MoRh2Ir [Cmcm] | r²SCAN | ΔE_hull: 3 meV per atom | E_coh per atom: 6.21 eV per atom | N(EF): 0.73 per eV per atom | band value of the electronic specific heat coefficient: 6.92 mJ/(mol K²) | crystallographic density Dx: 14.52 g/cc | formation energy E_f calculated with spin–orbit coupling (SOC): -0.301 eV per atom
Ca2LaMn2O7 [Cmcm] | r²SCAN | ΔE_hull: 2 meV per atom | E_coh per atom: 5.78 eV per atom | N(EF): 0.05 per eV per atom | band value of the electronic specific heat coefficient: 1.6 mJ/(mol K²) | crystallographic density Dx: 5.18 g/cc
V6NiAs [Pm-3] | r²SCAN | ΔE_hull: 50 meV per atom | E_coh per atom: 4.74 eV per atom | N(EF): 0.83 per eV per atom | band value of the electronic specific heat coefficient: 15.76 mJ/(mol K²) | crystallographic density Dx: 7.09 g/cc
Sr5Ga2 [C2/c] | r²SCAN | ΔE_hull: 13 meV per atom | E_coh per atom: 2.38 eV per atom | N(EF): 0.53 per eV per atom | band value of the electronic specific heat coefficient: 8.68 mJ/(mol K²) | crystallographic density Dx: 3.38 g/cc
Y3Ni2Zn9 [Immm] | r²SCAN | ΔE_hull: 35 meV per atom | E_coh per atom: 2.87 eV per atom | N(EF): 0.59 per eV per atom | band value of the electronic specific heat coefficient: 19.5 mJ/(mol K²) | crystallographic density Dx: 6.89 g/cc
SrPd2Pt [R-3m] | r²SCAN | ΔE_hull: 59 meV per atom | E_coh per atom: 4.51 eV per atom | N(EF): 0.76 per eV per atom | band value of the electronic specific heat coefficient: 7.16 mJ/(mol K²) | crystallographic density Dx: 10.64 g/cc | formation energy E_f calculated with spin–orbit coupling (SOC): -0.574 eV per atom
ordered Hf0.5Zr0.5Nb2 [F-43m] | r²SCAN | ΔE_hull: 63 meV per atom | E_coh per atom: 6.24 eV per atom | N(EF): 1.82 per eV per atom | band value of the electronic specific heat coefficient: 12.87 mJ/(mol K²) | crystallographic density Dx: 8.89 g/cc | formation energy E_f calculated with spin–orbit coupling (SOC): 0.055 eV per atom
VCrZn4 [F-43m] | r²SCAN | ΔE_hull: 16 meV per atom | E_coh per atom: 2.44 eV per atom | N(EF): 0.47 per eV per atom | band value of the electronic specific heat coefficient: 6.60 mJ/(mol K²) | crystallographic density Dx: 7.13 g/cc
Ce2Pd3Si3 [Pmmn] | r²SCAN | ΔE_hull: 0.0 meV per atom | E_coh per atom: 5.23 eV per atom | N(EF): 0.73 per eV per atom | band value of the electronic specific heat coefficient: 13.84 mJ/(mol K²) | crystallographic density Dx: 7.40 g/cc
Ag3RhF7 [Cm] | r²SCAN | ΔE_hull: 21 meV per atom | E_coh per atom: 3.30 eV per atom | N(EF): 0.57 per eV per atom | band value of the electronic specific heat coefficient: 14.9 mJ/(mol K²) | crystallographic density Dx: 6.06 g/cc
LaMgCu2 [R-3m] | r²SCAN | ΔE_hull: 29 meV per atom | E_coh per atom: 3.51 eV per atom | N(EF): 0.70 per eV per atom | band value of the electronic specific heat coefficient: 6.60 mJ/(mol K²) | crystallographic density Dx: 5.76 g/cc
CaCu2Ga [P63/mmc] | r²SCAN | ΔE_hull: 8 meV per atom | E_coh per atom: 3.48 eV per atom | N(EF): 0.36 per eV per atom | band value of the electronic specific heat coefficient: 3.40 mJ/(mol K²) | crystallographic density Dx: 5.22 g/cc
Dy2Rh3Sn5 [Cmc21] | r²SCAN (remark: 4f levels left out) | ΔE_hull: 0.0 meV per atom | N(EF): 0.39 per eV per atom | band value of the electronic specific heat coefficient: 9.3 mJ/(mol K²) | crystallographic density Dx: 9.74 g/cc | formation energy E_f calculated with spin–orbit coupling (SOC): -0.755 eV per atom
La2MnRh3Ge4 [P-4m2] | r²SCAN | ΔE_hull: 49 meV per atom | E_coh per atom: 5.13 eV per atom | N(EF): 0.60 per eV per atom | band value of the electronic specific heat coefficient: 14.1 mJ/(mol K²) | crystallographic density Dx: 8.17 g/cc
Mg6Cu2Ag [Immm] | r²SCAN | ΔE_hull: 25 meV per atom | E_coh per atom: 2.42 eV per atom | N(EF): 0.28 per eV per atom | band value of the electronic specific heat coefficient: 5.94 mJ/(mol K²) | crystallographic density Dx: 3.77 g/cc
YMgPd4Ga2 [P4/mmm] | r²SCAN | ΔE_hull: 84 meV per atom | E_coh per atom: 4.22 eV per atom | N(EF): 0.46 per eV per atom | band value of the electronic specific heat coefficient: 8.64 mJ/(mol K²) | crystallographic density Dx: 8.58 g/cc
FeAgSn4 [I4/mcm] | r²SCAN | ΔE_hull: 176 meV per atom | E_coh per atom: 3.25 eV per atom | N(EF): 0.30 per eV per atom | band value of the electronic specific heat coefficient: 4.20 mJ/(mol K²) | crystallographic density Dx: 8.15 g/cc | formation energy E_f calculated with spin–orbit coupling (SOC): 0.180 eV per atom
CaMgPtGa [C2/m] | r²SCAN | ΔE_hull: 31 meV per atom | E_coh per atom: 3.85 eV per atom | N(EF): 0.48 per eV per atom | band value of the electronic specific heat coefficient: 4.56 mJ/(mol K²) | crystallographic density Dx: 6.51 g/cc | formation energy E_f calculated with spin–orbit coupling (SOC): -0.759 eV per atom
SrLaSn [P63/mmc] | r²SCAN | ΔE_hull: 94 meV per atom | E_coh per atom: 3.65 eV per atom | N(EF): 0.77 per eV per atom | band value of the electronic specific heat coefficient: 5.43 mJ/(mol K²) | crystallographic density Dx: 5.67 g/cc | formation energy E_f calculated with spin–orbit coupling (SOC): -0.654 eV per atom
ordered Ta0.5Nb0.5Pt7 [P4/mmm] | r²SCAN | ΔE_hull: 40 meV per atom | E_coh per atom: 6.29 eV per atom | N(EF): 0.78 per eV per atom | band value of the electronic specific heat coefficient: 14.80 mJ/(mol K²) | crystallographic density Dx: 20.16 g/cc | formation energy E_f calculated with spin–orbit coupling (SOC): -0.402 eV per atom
L12 Pt3Zn [Pm-3m] | r²SCAN | ΔE_hull: 0.0 meV per atom | E_coh per atom: 4.99 eV per atom | N(EF): 0.91 per eV per atom | band value of the electronic specific heat coefficient: 8.56 mJ/(mol K²) | crystallographic density Dx: 18.29 g/cc | formation energy E_f calculated with spin–orbit coupling (SOC): -0.339 eV per atom
Mg5Pt6Au [Immm] | r²SCAN | ΔE_hull: 10 meV per atom | E_coh per atom: 4.63 eV per atom | N(EF): 0.26 per eV per atom | band value of the electronic specific heat coefficient: 7.4 mJ/(mol K²) | crystallographic density Dx: 13.21 g/cc | formation energy E_f calculated with spin–orbit coupling (SOC): -0.756 eV per atom
Hf2Zn2Al [P4/mbm] | r²SCAN | ΔE_hull: 33 meV per atom | E_coh per atom: 4.19 eV per atom | N(EF): 0.46 per eV per atom | band value of the electronic specific heat coefficient: 5.40 mJ/(mol K²) | crystallographic density Dx: 9.77 g/cc | formation energy E_f calculated with spin–orbit coupling (SOC): -0.334 eV per atom
Pd2HfTe3 [P21/m] | r2SCAN+rVV10 | ΔE_hull: 63 meV per atom | E_coh per atom: 4.47 eV per atom | N(EF): 0.63 per eV per atom | band value of the electronic specific heat coefficient: 8.82 mJ/(mol K²) | crystallographic density Dx: 8.41 g/cc | formation energy E_f calculated with spin–orbit coupling (SOC): -0.621 eV per atom